Computed values

- 4H-Ge: GFN1-xTB (tight binding) volume of the unit cell 195.0 Å³, number of atoms in the cell 8